[PBE] spinel zinc iron oxide (Fd-3m): unit cell volume (Z = 8) = 613.2 Å³
[PBEsol] Zn5CrNi2O8 (P4/mmm): volume of the conventional unit cell (16 atoms) = 152.6 Å³
[r²SCAN] NaWSiBP4 (R3m): unit cell volume (hexagonal axes) = 394.3 Å³, number of formula units Z = 3, volume per atom = 16.43 Å³
[r²SCAN] WIr3 (Pm-3m): cell volume V (Z = 1) = 57.95 Å³
[HSE06] InSnGaTe3 (Fmm2): cell volume V = 701.7 Å³, number of formula units Z = 4
[r²SCAN] LuCo2Ge2 (I4/mmm): unit-cell volume (10 atoms) = 150.2 Å³
[r²SCAN] CaMg6Zn2 (P4/mmm): unit cell volume = 202.3 Å³, number of atoms in the cell = 9, volume per atom = 22.48 Å³
[PBEsol] RbInI4O12 (C2): cell volume = 614.5 Å³, number of atoms in the cell = 36
[PBE] GeSiO4 (P21/c): cell volume V (12 atoms) = 106.5 Å³
[mBEEF] Nb3Fe (Fm-3m) (remark: doubtful: a missing or small moment may come from starting with too little spin, or none): cell volume V (Z = 4) = 248.2 Å³, volume per atom = 15.51 Å³
[PET-MAD-S 1.6 (machine-learned potential)] thallium monochloride (TlCl) (Fm-3m): cell volume = 266.8 Å³, number of formula units Z = 4
[vdW-DF2] PdTe2 (P-3m1): cell volume V (Z = 1) = 86.91 Å³